DFT results

| Formula | Symmetry | Case | Method | Remark | Result |
|---|---|---|---|---|---|
| Cs2HfF6 | P-3m1 | Ba on Cs's site | r2SCAN with HSE06 band edges | further charges may be stable | full width at half maximum of the emission band at room temperature for hole capture at charge 0 0.78 eV |
| Sr2TaN3 | C2/c | W on Ta's site | r2SCAN with HSE06 band edges | - | full width at half maximum of the emission band at room temperature for hole capture at charge 0 0.52 eV |
| indium tungsten oxide In6WO12 | R-3 | Cr atom occupying an In lattice site | DD-RSH-CAM | - | emission bandwidth at room temperature for electron capture by a center of charge +1 0.93 eV |
| lutetium yttrium oxide LuY3O6 | C2 | N atom occupying an O lattice site, Wyckoff 4c, x = 0.14, y = 0.38, z = 0.26 | r2SCAN with HSE06 band edges | further charges may be stable | emission bandwidth at room temperature for electron capture by a center of charge 0 0.64 eV |
| wolframite-type ScNbO4 | P2/c | antisite Sc on the Nb sublattice | r2SCAN with HSE06 band edges | further charges may be stable | emission bandwidth at room temperature for electron capture by a center of charge -1 0.67 eV |
| ZnRhF5 | C2/c | F vacancy, site 4e at 0 0.12 0.25 | r2SCAN with HSE06 band edges | - | full width at half maximum of the emission band at room temperature for hole capture at charge -1 0.46 eV |
| LiSi2N3 | Cmc21 | N vacancy, site 4a at 0 0.23 0.57 | r2SCAN with HSE06 band edges | further charges may be stable | full width at half maximum of the emission band at room temperature for hole capture at charge 0 0.69 eV |
| ZnAlSbTe | R3m | Te vacancy | r2SCAN+rVV10 with HSE06 band edges | further charges may be stable | full width at half maximum of the emission band at room temperature for hole capture at charge -2 0.25 eV |
| ZrS3 | Cmcm | N on S's site, site 8g at 0.2 0.91 0.25 | r2SCAN+rVV10 with HSE06 band edges | - | full width at half maximum of the emission band at room temperature for hole capture at charge -1 0.37 eV |
| Ba6Te3SeS2 | C2/m | Ba vacancy, 8j site at (0.25, 0.33, 0.73) | r2SCAN+rVV10 with HSE06 band edges | - | emission bandwidth at room temperature for electron capture by a center of charge -1 0.34 eV |
| wurtzite GaN | P63mc | K on Ga's site | HSE06 | - | emission bandwidth at room temperature for electron capture by a center of charge -1 0.54 eV |
| Cd2B2O5 | P-1 | O interstitial | r2SCAN with HSE06 band edges | - | emission bandwidth at room temperature for electron capture by a center of charge -1 0.73 eV |